Crystal & Symmetry & Theory & Result \\
\hline
tetragonal KS₈ (potassium sulfide) & I4/mmm, tetragonal & HSE06 & cell volume V 574.5 Å³; number of formula units Z 2 \\
orthorhombic VCr₂Si₆ (vanadium chromium silicide) & C222, orthorhombic & r2SCAN & volume of the conventional unit cell 214.4 Å³; number of atoms in the cell 18 \\
tetragonal SrPt₃B (strontium platinum boride) & P4mm, tetragonal & r2SCAN & conventional cell volume (Z = 1) 82.70 Å³; volume per atom 16.54 Å³ \\
cubic PbZrO₃ & - & PBE & unit-cell volume 73.42 Å³; number of formula units Z 1 \\
tetragonal MnSbO₄ & I4₁md, tetragonal & r2SCAN & cell volume V 264.0 Å³; number of formula units Z 4 \\
orthorhombic intermetallic BaZn₂ & Imma, orthorhombic & PET-MAD-S 1.6 (machine-learned potential) & unit cell volume (Z = 4) 306.6 Å³ \\
NbMo2Se4Te2 & P3m1 & r2SCAN+rVV10 & volume of the unit cell 210.9 Å³; number of formula units Z 1 \\
hexagonal intermetallic Er₅Ga₃ & P6₃/mcm, hexagonal & r2SCAN & cell volume (Z = 2) 403.0 Å³ \\
tetragonal Ba₂SrPbO (barium strontium lead oxide) & P4/mmm, tetragonal & PBE & unit cell volume 159.0 Å³; number of formula units Z 1; volume per atom 31.80 Å³ \\
tetragonal ZrGeO₄ & P4̄m2, tetragonal & SevenNet-l3i5 (machine-learned potential) & unit cell volume (Z = 1) 66.94 Å³ \\
monoclinic Ti₂CdI₄ (titanium cadmium iodide) & C2/m, monoclinic & r2SCAN & unit-cell volume (14 atoms) 498.0 Å³; volume per atom 35.57 Å³ \\
triclinic YPSe₄ & P1̄, triclinic & LDA & conventional cell volume 301.5 Å³; number of formula units Z 2 \\
CsOsHCl6 & P-1 & r2SCAN+rVV10 & unit cell volume (9 atoms) 221.8 Å³ \\
cubic Si₃C₅ & P4̄3m, cubic & Tersoff (force field) & cell volume 76.02 Å³; number of atoms in the cell 8 \\
ZnI2 & I-42d & r2SCAN & unit-cell volume 464.6 Å³; number of formula units Z 4; volume per atom 38.72 Å³ \\
orthorhombic Ga₃AlSbAs₃ & Amm2, orthorhombic & r2SCAN & volume of the unit cell (16 atoms) 389.7 Å³ \\
MgHf3Zn2Al18 & Pmm2 & r2SCAN & cell volume 395.3 Å³; number of formula units Z 1; volume per atom 16.47 Å³ \\
InAu3Sb & Pmmn & r2SCAN & unit-cell volume 214.4 Å³; number of atoms in the cell 10; volume per atom 21.44 Å³ \\
ZrRu2O6 & Pmn21 & r2SCAN & volume of the conventional unit cell 405.4 Å³; number of atoms in the cell 36; volume per atom 11.26 Å³ \\
orthorhombic intermetallic Ir₃Rh₃Al₂ & Pmmm, orthorhombic & LDA & volume of the unit cell (Z = 1) 107.7 Å³; volume per atom 13.46 Å³ \\
Si & - & LDA & volume of the unit cell 158.0 Å³; number of atoms in the cell 8 \\
trigonal Cs₄IrPtF₁₂ (cesium iridium platinum fluoride) & P3̄m1, trigonal & SevenNet-l3i5 (machine-learned potential) & unit-cell volume (18 atoms) 362.5 Å³; volume per atom 20.14 Å³ \\
Sm4Bi3 & I-43d & r2SCAN & volume of the conventional unit cell (Z = 4) 875.8 Å³ \\
cubic Cs₂NaCrF₆ (cesium sodium chromium fluoride) & Fm3̄m, cubic & r2SCAN+U & volume of the unit cell 654.8 Å³; number of atoms in the cell 40 \\
Ti₂InC MAX phase & - & r2SCAN & volume of the conventional unit cell 120.1 Å³; number of atoms in the cell 8 \\
Ba3Mg2Cd2Au4 & Imm2 & SevenNet-0 (machine-learned potential) & conventional cell volume 621.1 Å³; number of atoms in the cell 22 \\
tetragonal Cs₂AgPtCl₅ (cesium silver platinum chloride) & P4/mmm, tetragonal & LDA & unit-cell volume (9 atoms) 242.4 Å³ \\
tetragonal Y₃AlH₄ (yttrium aluminum hydride) & P4/mmm, tetragonal & r2SCAN & volume of the unit cell 118.2 Å³; number of formula units Z 1 \\
antiperovskite Ca₃SbN & - & r2SCAN+rVV10 & volume of the unit cell (5 atoms) 112.6 Å³ \\
tetragonal CsKMgSe₂ (cesium potassium magnesium selenide) & P4̄m2, tetragonal & PET-OMAD-S (machine-learned potential) & unit cell volume (Z = 1) 167.0 Å³ \\
orthorhombic ScNbCo₂Si₂ (scandium niobium cobalt silicide) & Pmn2₁, orthorhombic & r2SCAN & cell volume (12 atoms) 166.0 Å³; volume per atom 13.83 Å³ \\
TiZn & P4/mmm & r2SCAN & volume of the unit cell (Z = 1) 30.72 Å³ \\